According to DFT (r2SCAN), PdAu3Ga6 (P3m1) has a volume of 18.3 Å³/atom.